Computed values

formula  symmetry  theory  result
LuInB2O6  R-3  r²SCAN  volume of the unit cell (hexagonal axes) 328.2 Å³; number of formula units Z 3
BaAg2SnTe4  I222  GGA-PBEsol  unit-cell volume 518.4 Å³; number of formula units Z 2
Sc3GaAlN5  Cm  PET-MAD-S 1.6 (machine-learned potential)  unit cell volume (20 atoms) 207.8 Å³
Ra2TiMoO6  I4/mmm  r²SCAN+U  unit cell volume (Z = 2) 274.4 Å³
Hf3Pb  I4/mmm  r²SCAN  unit-cell volume 178.7 Å³; number of formula units Z 2
CaGa2  P63/mmc  GGA-PBEsol  unit cell volume (Z = 2) 122.2 Å³; volume per atom 20.37 Å³
Rb2Mn5O8  C2  r²SCAN  conventional cell volume 470.7 Å³; number of formula units Z 2
normal spinel MgGa2O4  -  r²SCAN+D3(BJ)-ATM  cell volume V (Z = 8) 576.5 Å³; volume per atom 10.29 Å³
Zr16SiAs15  Im-3m  r²SCAN  cell volume (Z = 2) 1299 Å³
BaSrFe4P3Br3  Amm2  GGA-PBEsol  cell volume V 510.3 Å³; number of formula units Z 2
rock-salt PbTe  Fm-3m  GGA-PBE  unit cell volume 283.4 Å³; number of atoms in the cell 8
MgScAu2Si2  P-6m2  GGA-PBEsol  cell volume V (Z = 1) 103.0 Å³